Calculated properties

Compound; Symmetry; Theory; Remark; Result
lithium scandium manganese oxide LiScMn2O4; P4/mmm, tetragonal; DFT (PBE); not the ground state; cell volume (8 atoms) 84.84 Å³
calcium zinc mercury arsenide Ca2ZnHgAs2; Cm, monoclinic; DFT (PBEsol); -; "cell volume 282.2 Å³; number of formula units Z 2"